According to r2SCAN, CsAlTiO4 [Imm2] has a net magnetization of 0.0 μB/atom. According to r2SCAN+rVV10, K3CrS4 [Fmm2] has a net magnetization of 0.1 μB/atom. At the r2SCAN+rVV10 level, SrCaCu2 [P-6m2] shows a net magnetization of 0.0 μB/atom. According to r2SCAN, LaSbSiO6 [P312] has a net magnetization of 0.0 μB/atom.